Simulation summary

Pd₇Pt₅ (No. 12) by r²SCAN -> interband ε_2 at 3 eV 9.3, interband ε_2 at 5 eV 4.5
Cs₂KYBr₆ (No. 123), P4/mmm-type order, 67% pairs of dissimilar atoms by r²SCAN -> atomic volume 40.7 Å^3/atom
PN₂F₅ (No. 1) by HSE06+D3(BJ) -> atomic volume 17.2 Å^3/atom
Pb5Se4Te (R-3m) by HSE06 -> theoretical band-gap energy 0.85 eV
Pt₃P₂S₈ (No. 164) by r2SCAN and r2SCAN+rVV10 -> highest polar longitudinal optical phonon frequency 758 1/cm
Pt₂Cu₅Ge (No. 55) by r²SCAN -> ħω_p 4.76 eV, square root of the mean-square Fermi velocity 5.54 ×10⁵ m/s, ρλ 13.0 ×10⁻¹⁶ Ω m², minimum unscreened plasma frequency 4.43 eV, maximum plasma frequency 5.37 eV, ρ × λ (best axis) 10.6 ×10⁻¹⁶ Ω m²
MgZnSe₂ (No. 160), antisite Zn on the Se sublattice, at (0, 0, 0.13), Wyckoff 3a by r2SCAN+rVV10 with HSE06 band edges -> emission linewidth at room temperature for electron capture by the +2 charge state 0.49 eV
Mg3Al2Se6 (R3) by r2SCAN+rVV10 and r2SCAN (remark: signs depend on the cell's orientation) -> d11 -1.8 pC/N, d14 0.9 pC/N, d15 -10.4 pC/N, d22 0.2 pC/N, d31 -3.5 pC/N, d33 4.7 pC/N
Sr₃Ga₃SbSi₂O₁₄ (No. 150) by r²SCAN (remark: signs depend on the cell's orientation) -> piezoelectric constant e11 -0.41 C m⁻², piezoelectric constant e14 0.06 C m⁻²
Al₅C₃N (No. 186), antisite N on the Al sublattice, Wyckoff position 2b at (1/3, 2/3, 0.89), growth conditions that minimize the defect formation energy by r2SCAN with HSE06 band edges (remark: further charges may be stable) -> formation energy (E_F = E_g/2) 5.08 eV
NbOF3 (Aem2) by r2SCAN+rVV10 -> electron band mass 0.84 m_e
Y₂Fe₂Co₁₅ (No. 166) by Meep, on r2SCAN -> wire-grid polarizer extinction ratio at 248 nm 19.6 dB, wire-grid polarizer transmittance at 248 nm 45 %
LaSc₃Ag₄ (No. 123) by r²SCAN -> occupation n_5d per La atom 2.6, mean energy of the filled lanthanum 5d states measured from the Fermi level -1.91 eV, occupation n_4f per La atom 0.2, mean energy of the filled lanthanum 4f states measured from the Fermi level -1.66 eV, occupation n_3d per Sc atom 1.8, mean energy of the filled scandium 3d states measured from the Fermi level -1.60 eV
AgCd₂GaSe₂S₂ (No. 8), at 300 kelvin by r2SCAN+rVV10 -> κ_L ∥ a (within one 100 nm grain) 0.59 W m-1 K-1, κ_L ∥ b (within one 100 nm grain) 1.0 W m-1 K-1, phonon thermal conductivity in the c direction inside one 100 nm grain 0.72 W m-1 K-1
Ba2LaNbO6 (C2/m), neutral Nb vacancy, Nb-rich by r²SCAN -> energy of formation 15.64 eV
zirconium(IV) silicate (ZrSiO₄) (No. 141) by HSE06+BSE -> E_b (lowest direct exciton) 0.915 eV, lowest bright exciton energy 5.876 eV, RI at 589 nm (incl. excitons) 2.034 [lab value: refractive index 1.923 (zircon, at 589.3 nm, 293 K)]